Computed values

ordered Rb0.5K0.5RhO2 (P-6m2, #187) was studied in DFT (r2SCAN), where its effective mass of electrons equals 2.00 mₑ. Within hybrid DFT (HSE06), Na3Ga2RhO6 (C2/m, #12) is found to have a calculated direct gap E_g^dir of 4.32 eV and a calculated energy gap including spin-orbit interaction of 4.24 eV. Within DFT (r2SCAN), AlB2-type lutetium diboride is found to have a B_0 of 183 GPa. Fe3Pt2 (P4/mmm, #123) was studied in DFT (r2SCAN), where its unscreened intraband plasma energy equals 6.08 eV, its minimum unscreened ħω_p over polarizations equals 5.30 eV, its lowest-energy plasmon equals 22.46 eV, its α_s (opaque sample) equals 38 %, its light transmittance τ_v of a 10 nm layer equals 16 % and its spectral width of the hyperbolic regime equals 0.00 eV. Dy3NS3 (Pnma, #62) was studied in DFT (r2SCAN), where its NN Dy–N separation equals 2.17 angstrom and its NN Dy–S separation equals 2.71 angstrom. Within r²SCAN+rVV10, TlSn2Cl5 (I4/mcm, #140) is found to have an average Bader volume per Tl atom of 29.3 Å³, an average Bader volume per Sn atom of 21.6 Å³ and an average Bader volume per Cl atom of 28.9 Å³. Sodium at an interstitial site in ordered Sb2Se2.625S0.375 (P-1, #2) was studied in r²SCAN+rVV10, against HSE06's band edges, where its defect donor level below the conduction band edge equals 0.13 eV, its acceptor transition level relative to the valence band maximum equals 1.34 eV and its energy separation between the deepest defect level and the nearest band edge equals 0.13 eV. Within r²SCAN+U, CeZrV2O6 (R3) is found to have an occupation n_5d per Ce atom of 1.2, an occupied Ce 5d band centre relative to the VBM of -5.45 eV, an occupation n_4f per Ce atom of 1.2, an occupied Ce 4f band centre relative to the VBM of -0.40 eV, an occupation n_4d per Zr atom of 1.8 and an occupied Zr 4d band centre relative to the VBM of -5.83 eV. Within hybrid DFT (HSE06), the silicon vacancy in ZnSiAsP (Cc, #9) is found to have a (+2/+1) CTL above the VBM of 0.30 eV, a (+2/+1) CTL below the CBM of 1.51 eV, a (+1/0) CTL above the VBM of 0.43 eV, a (+1/0) CTL below the CBM of 1.38 eV, a (0/-3) CTL above the VBM of 1.50 eV and a (0/-3) CTL below the CBM of 0.31 eV. Within DFT (r2SCAN), NaTl2BiF6 (P21/c, #14) is found to have an occupation n_6p per Bi atom of 1.0, an occupied Bi 6p band centre relative to the VBM of -3.98 eV, an occupation n_2p per F atom of 5.6 and an occupied F 2p band centre relative to the VBM of -2.60 eV. Within DFT (r2SCAN), Ga3Sn4 (C2/m, #12) is found to have a C44 of 34.8 GPa, a C55 of 34.2 GPa, a C66 of 23.3 GPa, a C15 of -19.0 GPa, a C25 of 20.5 GPa and a C35 of 0.7 GPa. Within r²SCAN, from the Fermi surface, Sr3YIr8 (P-4m2, #115) is found to have a mean plasma frequency of 2.19 eV. Hf2MnAl3 (R-3m) was studied in DFT (r2SCAN), where its shear modulus G equals 98.9 GPa, its modulus of elasticity equals 233 GPa, its Poisson's ratio σ equals 0.18, its D_calc equals 8.06 g/cm^3, its modulus of hydrostatic compression equals 121 GPa and its elastic anisotropy (universal index) equals 0.00. HfSnS2Se2 (Cm, #8) was studied in HSE06+D3(BJ), where its lowest optical-branch frequency at the BZ center (negative for an imaginary mode) equals 50.65 1/cm. Cu3TaTeSe3 (R3m, #160) (evaluated at temperature T = 600 K) was studied in DFT (r2SCAN), where its intragrain lattice thermal conductivity along a for a grain size of 100 nm equals 1.3 W m⁻¹ K⁻¹, its b-axis lattice thermal conductivity of a single 100 nm grain equals 1.3 W m⁻¹ K⁻¹ and its intragrain lattice thermal conductivity along c for a grain size of 100 nm equals 1.4 W m⁻¹ K⁻¹. Within DFT (r2SCAN), La2Ag2Sn3 (Cmcm) is found to have a real part ε_1 of the complex permittivity for 633 nm light of 3.5 and an imaginary part of the dielectric function at 633 nm of 23.